{"compound": "Nb₂MnPd₉", "space_group": "P4/mmm, No. 123", "method": "hybrid DFT (HSE06)", "N(E) within ~0.4 eV of EF [states/eV per atom]": 0.347, "spin polarization near the Fermi level [%]": 24.04, "maximum atom-resolved spin moment [Bohr magnetons]": 4.572}
{"compound": "monolayer Bi2Se3 on Ta(110)", "method": "r2SCAN+rVV10", "remark": "the sheet didn't stay whole", "unrelaxed interfacial cleavage energy [J/m2]": 5.344, "interlayer distance [Å]": 1.891, "work function Φ of the contact [eV]": 4.917, "shift of the vacuum level caused by the 2D overlayer [eV]": 0.185}
{"compound": "CaZr(PO₄)₂", "space_group": "Pnma, No. 62", "method": "DFT (r2SCAN)", "electron effective mass m* [mₑ]": 11.00}
{"compound": "MnTaMoIr", "space_group": "P4/nmm", "method": "DFT (PBEsol)", "calculated band gap Eg [eV]": 0.0}
{"compound": "Na₂TiTe₃O₁₂", "space_group": "C2/m, No. 12", "method": "DFT (r2SCAN)", "number of 2p electrons per oxygen atom in filled states": 5.0, "mean energy of the filled oxygen 2p states measured from the valence band edge [eV]": -2.45}
{"compound": "AcTcPO", "space_group": "P4/nmm, No. 129", "method": "DFT (r2SCAN)", "net magnetic moment μ [μB per atom]": 0.1}
{"compound": "Au₂Ga₃", "space_group": "P3̄m1, No. 164", "method": "DFT (r2SCAN)", "interband part of Im ε(ω) at a photon energy of 0.5 eV": 77, "interband part of Im ε(ω) at a photon energy of 0.75 eV": 60, "interband part of Im ε(ω) at a photon energy of 1 eV": 54, "interband part of Im ε(ω) at a photon energy of 1.25 eV": 37, "interband part of Im ε(ω) at a photon energy of 1.5 eV": 38, "interband part of Im ε(ω) at a photon energy of 2 eV": 17}
{"compound": "BaLaAgS₃ (130) surface", "space_group": "Cmcm, No. 63", "system": "Ag termination above BaS", "method": "r2SCAN+rVV10", "specific surface energy [J/m2]": 0.6}
{"compound": "C₁₄H₁₀AgN₅O₃S₂ (001) surface", "space_group": "P2/c, No. 13", "system": "H termination above N, from the bulk band edges", "method": "r2SCAN+rVV10", "CBM depth below vacuum [eV]": 3.6}
{"compound": "RbFeP₃O₉", "space_group": "P1, No. 1", "method": "r2SCAN+U", "me* (10° from [111̄]) [mₑ]": 28}
{"compound": "tetragonal BiFeO₃", "system": "-1.5% uniaxial strain along [100]", "method": "rev-vdW-DF2", "remark": "doubtful", "hole effective mass (harmonic mean over directions) [mₑ]": 1.847}
{"compound": "scheelite-type KReO₄", "expt.": "refractive index 1.643 (tetragonal, at 589 nm)", "method": "r2SCAN shifted to the HSE06 gap", "long-wavelength index of refraction": 1.83, "ε_inf": 3.35, "refractive index at 589 nm": 1.87, "long-wavelength refractive-index anisotropy": 0.004, "Δn at 589 nm": 0.004, "Abbe value": 31}
{"compound": "MoP(101̄1) (P6̄m2)/NbP(001) (I4₁md) junction", "method": "r2SCAN+rVV10", "shortest interatomic distance across the interface [Å]": 2.44}
{"compound": "MgMn₂V₂O₈", "space_group": "Amm2, No. 38", "method": "r2SCAN+U", "slope of Eg versus pressure [meV/GPa]": -54.0, "calculated volumetric deformation potential of the energy gap [eV]": 5.52, "calculated dE_g^dir/d ln V [eV]": 4.75, "volume dependence of the magnetic moment, ∂ln m/∂ln V": 0.10, "hydrostatic bulk modulus [GPa]": 102}
{"compound": "ZnTa₂O₆", "space_group": "P321, No. 150", "system": "at 600 K", "method": "DFT (r2SCAN)", "median phonon mean free path for heat conduction [nm]": 19, "κ-weighted median phonon speed [km/s]": 2.9, "median heat-carrier lifetime [ps]": 6.6}
{"compound": "Ca₃P", "space_group": "Pnma, No. 62", "method": "r2SCAN+rVV10", "calculated band gap Eg [eV]": 0.0}
{"compound": "Ba₄Mn₃HfO₁₂", "space_group": "R3̄m, No. 166", "method": "r2SCAN+U shifted to the HSE06 gap", "long-wavelength index of refraction": 2.19, "ε_inf": 4.81, "refractive index at 589 nm": 2.27, "long-wavelength refractive-index anisotropy": 0.096, "Δn at 589 nm": 0.115, "Abbe value": 20}
{"compound": "MgTaCoIr", "space_group": "F-43m", "method": "r2SCAN with spin–orbit coupling", "orbital contribution to the Co magnetic moment with spins oriented along the a axis [Bohr magnetons]": 0.048}
{"compound": "CsAcSe₂", "space_group": "P6₃/mmc, No. 194", "system": "+0.8% biaxial strain in the (11-20) plane", "method": "DFT (PBEsol)", "lowest optical-branch frequency at the BZ center (negative for an imaginary mode) [cm^-1]": 24.84, "average electronic part of the relative permittivity": 5.083, "mean long-wavelength refractive index": 2.255}
{"compound": "MgCd₂FeSn₂O₈", "space_group": "Pmc2₁, No. 26", "method": "PBEsol+DMFT at 600 K", "magnetic-ion contribution to the states at the poorer edge of the DMFT gap (0 if there is no gap or a wide band sets it) [%]": 1}
{"compound": "rocksalt ThC (100) surface", "space_group": "Fm3̄m, No. 225", "method": "DFT (r2SCAN)", "remark": "on (100), next to C and Th, at a higher saddle than the lowest, with the bond at 1.19 Å", "DFT-r2SCAN transition-state energy for bond cleavage in N₂ [eV]": 0.54}
{"compound": "PbMn₃Br₈", "space_group": "R3̄m, No. 166", "method": "r2SCAN+U+rVV10", "calculated band gap Eg [eV]": 3.5}
{"compound": "C₅H₅CuN₆O", "space_group": "P2₁/c, No. 14", "method": "r2SCAN+rVV10", "E_hull [meV/atom]": 271, "crystal binding energy relative to isolated atoms [eV per atom]": 4.80, "ρ [g/cm3]": 2.11}
{"compound": "SrMg3Cu", "space_group": "Pm-3m", "method": "DFT (r2SCAN)", "zz component of the Sr electric-field-gradient tensor in its principal axis system [×10²¹ V/m²]": 0.00, "zz component of the Cu electric-field-gradient tensor in its principal axis system [×10²¹ V/m²]": 0.00}